Computed values

## rhombohedral LiSn2As2 (space group R-3m, #166)
vdW-DF3-opt2 results
longitudinal wave velocity vl: 3.42 km/s
transverse sound velocity: 1.91 km/s
Debye temperature: 215 K

## rhombohedral PtTe (space group R-3m, #166)
revPBE+D3 results
longitudinal wave velocity vl: 3.34 km/s
transverse sound velocity: 1.66 km/s
Debye temperature: 191 K